r2SCAN+rVV10 gives CsRb2As2 (C2/m) an E above hull of 54 meV atom⁻¹, an atomisation energy per atom of 2.21 eV per atom, a total DOS at the Fermi energy of 0.43 per eV per atom, an unrenormalized Sommerfeld coefficient γ0 of 5.05 mJ/(mol K²) and a density of 4.07 g/cm³.

r2SCAN meta-GGA predicts that V2Al5Ge5 (Cmcm) has an E above hull of 60 meV atom⁻¹, an atomisation energy per atom of 4.04 eV per atom, a total DOS at the Fermi energy of 0.29 per eV per atom, an unrenormalized Sommerfeld coefficient γ0 of 8.3 mJ/(mol K²) and a density of 5.07 g/cm³.

r2SCAN meta-GGA gives Ra2Au (Pnnm) an E above hull of 0.0 meV atom⁻¹, an atomisation energy per atom of 2.64 eV per atom, a total DOS at the Fermi energy of 0.77 per eV per atom, an unrenormalized Sommerfeld coefficient γ0 of 5.46 mJ/(mol K²), a density of 6.73 g/cm³ and a heat of formation with spin-orbit effects included of -0.519 eV per atom.

r2SCAN meta-GGA gives Pb3Mg3(TeO6)(PO4)2 (P321) a CV at 50 K of 113 J/(mol K), a CV at 100 K of 205 J/(mol K), a CV at 200 K of 331 J/(mol K), a CV at 298 K of 412 J/(mol K), a CV at 600 K of 515 J/(mol K) and a CV at 1000 K of 550 J/(mol K).

PBEsol+DMFT predicts that MoPt6Ni5 (Immm) has an electronic specific-heat coefficient γ of 62.29 mJ/(mol K²).

r2SCAN meta-GGA gives Cu2PdGe (Fmmm) an E above hull of 86 meV atom⁻¹, an atomisation energy per atom of 4.07 eV per atom, a total DOS at the Fermi energy of 0.34 per eV per atom, an unrenormalized Sommerfeld coefficient γ0 of 3.20 mJ/(mol K²) and a density of 9.57 g/cm³.

r2SCAN meta-GGA gives SnGe2Si (I-42d) a phonon entropy at 50 K of 14.4 J/(mol K), a phonon entropy at 100 K of 41.6 J/(mol K), a phonon entropy at 200 K of 89.2 J/(mol K), a phonon entropy at 298 K of 123.6 J/(mol K), a phonon entropy at 600 K of 189.6 J/(mol K) and a phonon entropy at 1000 K of 239.6 J/(mol K).

r2SCAN meta-GGA predicts that Sr8MgZn2 (C2/m) has an E above hull of 63 meV atom⁻¹, an atomisation energy per atom of 1.75 eV per atom, a total DOS at the Fermi energy of 0.71 per eV per atom, an unrenormalized Sommerfeld coefficient γ0 of 18.5 mJ/(mol K²) and a density of 2.98 g/cm³.

r2SCAN meta-GGA gives Mg14MnSb (P-6m2) an E above hull of 69 meV atom⁻¹, an atomisation energy per atom of 1.87 eV per atom, a total DOS at the Fermi energy of 0.40 per eV per atom, an unrenormalized Sommerfeld coefficient γ0 of 15.0 mJ/(mol K²), a density of 2.44 g/cm³ and a heat of formation with spin-orbit effects included of -0.013 eV per atom.

r2SCAN meta-GGA gives In4GeS3 (I4/mmm) a phonon entropy at 50 K of 45.6 J/(mol K), a phonon entropy at 100 K of 128.0 J/(mol K), a phonon entropy at 200 K of 246.4 J/(mol K), a phonon entropy at 298 K of 321.6 J/(mol K), a phonon entropy at 600 K of 459.2 J/(mol K) and a phonon entropy at 1000 K of 560.0 J/(mol K).

r2SCAN meta-GGA predicts that Sr4GaTaO8 (Cmmm) has a phonon entropy at 50 K of 25 J/(mol K), a phonon entropy at 100 K of 95 J/(mol K), a phonon entropy at 200 K of 232 J/(mol K), a phonon entropy at 298 K of 339 J/(mol K), a phonon entropy at 600 K of 557 J/(mol K) and a phonon entropy at 1000 K of 729 J/(mol K).

PBEsol+DMFT predicts that LaZrCo2Si2 (P-3m1) has an electronic specific-heat coefficient γ of 15.600 mJ/(mol K²).

r2SCAN meta-GGA predicts that Nb6Cr5Al (Immm) has an E above hull of 190 meV atom⁻¹, an atomisation energy per atom of 4.87 eV per atom, a total DOS at the Fermi energy of 0.78 per eV per atom, an unrenormalized Sommerfeld coefficient γ0 of 22.1 mJ/(mol K²) and a density of 7.73 g/cm³.

r2SCAN meta-GGA gives Nb2RuSi2 (P4/mbm) an E above hull of 56 meV atom⁻¹, an atomisation energy per atom of 6.36 eV per atom, a total DOS at the Fermi energy of 0.18 per eV per atom, an unrenormalized Sommerfeld coefficient γ0 of 2.15 mJ/(mol K²) and a density of 7.53 g/cm³.

r2SCAN+rVV10, harmonic predicts that Y5SbTe4 (I4/mmm) has a phonon cutoff frequency from r2SCAN of 200 1/cm, a harmonic vibrational entropy at 298 K from r2SCAN of 423 J/(mol K), a most negative vibrational frequency with the r2SCAN meta-GGA (0 if all frequencies are real) of 0 1/cm, a square root of the one-axis MSD of tellurium atoms at 0 K calculated with the r²SCAN functional of 0.0392 Å, a Te phonon band center from r2SCAN of 108 1/cm and a Te-sublattice mean force constant at the r2SCAN level of 102 N/m.

r2SCAN meta-GGA predicts that Ni13In9 with Pt substituted for 4 of the 13 Ni atoms and Zn for 3 of the 9 In atoms has a relative formation volume of -9.97 %, a formation energy of -0.277 eV/atom and a reaction energy for formation from competing phases of 0.076 eV/atom.

r2SCAN meta-GGA predicts that ordered LaCu2As0.5P1.5 (P-4m2) has an E above hull of 47 meV atom⁻¹, an atomisation energy per atom of 4.43 eV per atom, a total DOS at the Fermi energy of 0.18 per eV per atom, an unrenormalized Sommerfeld coefficient γ0 of 2.10 mJ/(mol K²) and a density of 6.77 g/cm³.

r2SCAN+U predicts that Mn5CrO8 (C2/m) has a CV at 50 K of 27 J/(mol K), a CV at 100 K of 94 J/(mol K), a CV at 200 K of 207 J/(mol K), a CV at 298 K of 267 J/(mol K), a CV at 600 K of 325 J/(mol K) and a CV at 1000 K of 340 J/(mol K).

r2SCAN meta-GGA predicts that Y3Cu2Zn (P-3m1) has an E above hull of 19 meV atom⁻¹, an atomisation energy per atom of 3.87 eV per atom, a total DOS at the Fermi energy of 0.59 per eV per atom, an unrenormalized Sommerfeld coefficient γ0 of 8.40 mJ/(mol K²) and a density of 5.95 g/cm³.

PBEsol+DMFT gives VPtSe2Te2 (P-3m1) (on the lattice of TaPtSe2Te2) an electronic specific-heat coefficient γ of 23.148 mJ/(mol K²).

r2SCAN meta-GGA gives Ta3Al2C (P4_132) a phonon entropy at 50 K of 9.6 J/(mol K), a phonon entropy at 100 K of 41.4 J/(mol K), a phonon entropy at 200 K of 103.2 J/(mol K), a phonon entropy at 298 K of 150.0 J/(mol K), a phonon entropy at 600 K of 244.8 J/(mol K) and a phonon entropy at 1000 K of 318.6 J/(mol K).

r2SCAN meta-GGA predicts that Zr4GaC2 (Cmcm) has a phonon entropy at 50 K of 9.1 J/(mol K), a phonon entropy at 100 K of 43.4 J/(mol K), a phonon entropy at 200 K of 114.8 J/(mol K), a phonon entropy at 298 K of 169.4 J/(mol K), a phonon entropy at 600 K of 281.4 J/(mol K) and a phonon entropy at 1000 K of 367.5 J/(mol K).

r2SCAN meta-GGA predicts that SrLa2In2 (P4/mbm) has an E above hull of 58 meV atom⁻¹, an atomisation energy per atom of 3.40 eV per atom, a total DOS at the Fermi energy of 0.68 per eV per atom, an unrenormalized Sommerfeld coefficient γ0 of 8.00 mJ/(mol K²) and a density of 5.59 g/cm³.

r2SCAN meta-GGA gives Sr2La4Mg2RuO12 (P4/nmm) an E above hull of 42 meV atom⁻¹, an atomisation energy per atom of 6.07 eV per atom, a total DOS at the Fermi energy of 0.07 per eV per atom, an unrenormalized Sommerfeld coefficient γ0 of 3.4 mJ/(mol K²) and a density of 6.24 g/cm³.